First-principles data

| Formula | Symmetry | Method | Remark | Largest imaginary phonon frequency [cm⁻¹] |
|---|---|---|---|---|
| Ba3Lu2O7 | I4/mmm | r2SCAN meta-GGA | has imaginary modes | -56 |